Compound & Space group & Case & Theory & Cleaving energy [J m⁻²] \\
\hline
Hf1 S1 Se1 & C2/m & sheet, 2L & r2SCAN+D3(BJ) & 0.33 \\